Within r2SCAN, Al4 La2 Pt3 Si2 in Cmmm (remark: metallic, and in good metals electrons carry most of the heat) is found to have a Pugh's ratio B/G of 2.43, a longitudinal elastic wave velocity (v_l) of 4.82 km s⁻¹, a transverse sound velocity of 2.49 km s⁻¹, an average speed of sound of 2.79 km s⁻¹, a Debye temperature of 308 K and a κ_min of 0.75 W/(m·K).
Within r2SCAN, Sr2Ca6IrPt in Fm-3m (remark: metallic, and in good metals electrons carry most of the heat) is found to have a Pugh's ratio B/G of 1.80, a longitudinal elastic wave velocity (v_l) of 3.78 km s⁻¹, a transverse sound velocity of 2.14 km s⁻¹, an average speed of sound of 2.38 km s⁻¹, a Debye temperature of 213 K and a κ_min of 0.41 W/(m·K).
Sc2Pt2Ga3Si in Cm was studied in r2SCAN (remark: metallic, and in good metals electrons carry most of the heat), where its Pugh's ratio B/G equals 1.98, its longitudinal elastic wave velocity (v_l) equals 5.06 km s⁻¹, its transverse sound velocity equals 2.78 km s⁻¹, its average speed of sound equals 3.09 km s⁻¹, its Debye temperature equals 362 K and its κ_min equals 0.91 W/(m·K).
Cr1 Mg1 S4 V1 in Imma was studied in r2SCAN, where its Pugh's ratio B/G equals 3.38, its longitudinal elastic wave velocity (v_l) equals 6.14 km s⁻¹, its transverse sound velocity equals 2.83 km s⁻¹, its average speed of sound equals 3.19 km s⁻¹, its Debye temperature equals 355 K and its κ_min equals 0.92 W/(m·K).
Ca1 Pb1 Sr1 in Pnma was studied in r2SCAN, where its Pugh's ratio B/G equals 1.47, its longitudinal elastic wave velocity (v_l) equals 3.32 km s⁻¹, its transverse sound velocity equals 1.98 km s⁻¹, its average speed of sound equals 2.20 km s⁻¹, its Debye temperature equals 199 K and its κ_min equals 0.37 W/(m·K).
CdInAsS in R3m was studied in r2SCAN+rVV10, where its Pugh's ratio B/G equals 2.67, its longitudinal elastic wave velocity (v_l) equals 4.18 km s⁻¹, its transverse sound velocity equals 2.09 km s⁻¹, its average speed of sound equals 2.35 km s⁻¹, its Debye temperature equals 234 K and its κ_min equals 0.52 W/(m·K).
Within r2SCAN, MgFeRh4Al2 in P4/mmm (remark: metallic, and in good metals electrons carry most of the heat) is found to have a Pugh's ratio B/G of 1.76, a longitudinal elastic wave velocity (v_l) of 6.36 km s⁻¹, a transverse sound velocity of 3.62 km s⁻¹, an average speed of sound of 4.02 km s⁻¹, a Debye temperature of 503 K and a κ_min of 1.3 W/(m·K).
Within r2SCAN+rVV10, Cu1 K2 Sb1 in Cmcm is found to have a Pugh's ratio B/G of 2.25, a longitudinal elastic wave velocity (v_l) of 3.12 km s⁻¹, a transverse sound velocity of 1.65 km s⁻¹, an average speed of sound of 1.84 km s⁻¹, a Debye temperature of 173 K and a κ_min of 0.36 W/(m·K).
Within r2SCAN, α-CaSiO3 in C2/c is found to have a Pugh's ratio B/G of 1.74, a longitudinal elastic wave velocity (v_l) of 7.34 km s⁻¹, a transverse sound velocity of 4.19 km s⁻¹, an average speed of sound of 4.65 km s⁻¹, a Debye temperature of 586 K and a κ_min of 1.6 W/(m·K). When CaSiO3 (wollastonite, P-1) is measured, the longitudinal speed of sound is 7.48 km/s, the transverse speed of sound is 4.26 km/s and the Debye temperature is 594 K (from elastic constants).
As1 La1 Sb1 Y1 in R3m was studied in r2SCAN+rVV10 (remark: metallic, and in good metals electrons carry most of the heat), where its Pugh's ratio B/G equals 1.64, its longitudinal elastic wave velocity (v_l) equals 4.55 km s⁻¹, its transverse sound velocity equals 2.64 km s⁻¹, its average speed of sound equals 2.93 km s⁻¹, its Debye temperature equals 282 K and its κ_min equals 0.57 W/(m·K).
Co(C4H6N8)(N3)2 in P-1 was studied in r2SCAN+rVV10, where its Pugh's ratio B/G equals 1.94, its longitudinal elastic wave velocity (v_l) equals 4.78 km s⁻¹, its transverse sound velocity equals 2.64 km s⁻¹, its average speed of sound equals 2.94 km s⁻¹, its Debye temperature equals 408 K and its κ_min equals 1.2 W/(m·K).
Li1 Se2 Tb1 in R-3m was studied in r2SCAN, where its Pugh's ratio B/G equals 1.66, its longitudinal elastic wave velocity (v_l) equals 3.72 km s⁻¹, its transverse sound velocity equals 2.15 km s⁻¹, its average speed of sound equals 2.39 km s⁻¹, its Debye temperature equals 249 K and its κ_min equals 0.55 W/(m·K).
Cu2 Ga1 O7 Pr1 Sr2 in Ima2 was studied in r2SCAN, where its Pugh's ratio B/G equals 2.04, its longitudinal elastic wave velocity (v_l) equals 5.90 km s⁻¹, its transverse sound velocity equals 3.21 km s⁻¹, its average speed of sound equals 3.59 km s⁻¹, its Debye temperature equals 450 K and its κ_min equals 1.2 W/(m·K).
Within r2SCAN, Ag2 Al1 Y4 Zn1 in R-3m (remark: metallic, and in good metals electrons carry most of the heat) is found to have a Pugh's ratio B/G of 2.29, a longitudinal elastic wave velocity (v_l) of 4.33 km s⁻¹, a transverse sound velocity of 2.27 km s⁻¹, an average speed of sound of 2.54 km s⁻¹, a Debye temperature of 264 K and a κ_min of 0.60 W/(m·K).
Within r2SCAN, Mo1 Nb2 Rh1 in P4/mmm (remark: metallic, and in good metals electrons carry most of the heat) is found to have a Pugh's ratio B/G of 2.89, a longitudinal elastic wave velocity (v_l) of 5.85 km s⁻¹, a transverse sound velocity of 2.85 km s⁻¹, an average speed of sound of 3.20 km s⁻¹, a Debye temperature of 376 K and a κ_min of 1.0 W/(m·K).
Ca3 Cu2 Sb4 Zn2 in P-3m1 was studied in r2SCAN, where its Pugh's ratio B/G equals 1.99, its longitudinal elastic wave velocity (v_l) equals 4.11 km s⁻¹, its transverse sound velocity equals 2.25 km s⁻¹, its average speed of sound equals 2.51 km s⁻¹, its Debye temperature equals 258 K and its κ_min equals 0.57 W/(m·K).
Pt2NiIn in I4/mmm was studied in r2SCAN (remark: metallic, and in good metals electrons carry most of the heat), where its Pugh's ratio B/G equals 3.05, its longitudinal elastic wave velocity (v_l) equals 4.27 km s⁻¹, its transverse sound velocity equals 2.04 km s⁻¹, its average speed of sound equals 2.29 km s⁻¹, its Debye temperature equals 275 K and its κ_min equals 0.76 W/(m·K).
Within r2SCAN, Ca1 Rh4 Sn6 in I-42m (remark: metallic, and in good metals electrons carry most of the heat) is found to have a Pugh's ratio B/G of 1.93, a longitudinal elastic wave velocity (v_l) of 4.83 km s⁻¹, a transverse sound velocity of 2.67 km s⁻¹, an average speed of sound of 2.98 km s⁻¹, a Debye temperature of 320 K and a κ_min of 0.74 W/(m·K).
H2 O2 P1 Rb1 in Pnma was studied in r2SCAN, where its Pugh's ratio B/G equals 2.74, its longitudinal elastic wave velocity (v_l) equals 2.98 km s⁻¹, its transverse sound velocity equals 1.48 km s⁻¹, its average speed of sound equals 1.66 km s⁻¹, its Debye temperature equals 196 K and its κ_min equals 0.52 W/(m·K).
K4 O4 Si1 in P21/c was studied in r2SCAN, where its Pugh's ratio B/G equals 3.06, its longitudinal elastic wave velocity (v_l) equals 4.62 km s⁻¹, its transverse sound velocity equals 2.20 km s⁻¹, its average speed of sound equals 2.48 km s⁻¹, its Debye temperature equals 284 K and its κ_min equals 0.75 W/(m·K).
Within r2SCAN, Ge4 Rh4 Sr3 in I-43m (remark: metallic, and in good metals electrons carry most of the heat) is found to have a Pugh's ratio B/G of 2.32, a longitudinal elastic wave velocity (v_l) of 4.78 km s⁻¹, a transverse sound velocity of 2.50 km s⁻¹, an average speed of sound of 2.80 km s⁻¹, a Debye temperature of 303 K and a κ_min of 0.72 W/(m·K).
Within r2SCAN+rVV10, Fe1 La3 Sb1 in Pm-3m (remark: metallic, and in good metals electrons carry most of the heat) is found to have a Pugh's ratio B/G of 2.05, a longitudinal elastic wave velocity (v_l) of 3.72 km s⁻¹, a transverse sound velocity of 2.03 km s⁻¹, an average speed of sound of 2.26 km s⁻¹, a Debye temperature of 222 K and a κ_min of 0.47 W/(m·K).
Within r2SCAN, Cu1 Sn1 Y2 in Amm2 (remark: metallic, and in good metals electrons carry most of the heat) is found to have a Pugh's ratio B/G of 1.68, a longitudinal elastic wave velocity (v_l) of 4.60 km s⁻¹, a transverse sound velocity of 2.65 km s⁻¹, an average speed of sound of 2.94 km s⁻¹, a Debye temperature of 299 K and a κ_min of 0.64 W/(m·K).
In2 Mn1 S2 Se2 in R3m was studied in r2SCAN+rVV10, where its Pugh's ratio B/G equals 3.62, its longitudinal elastic wave velocity (v_l) equals 3.80 km s⁻¹, its transverse sound velocity equals 1.71 km s⁻¹, its average speed of sound equals 1.93 km s⁻¹, its Debye temperature equals 198 K and its κ_min equals 0.48 W/(m·K).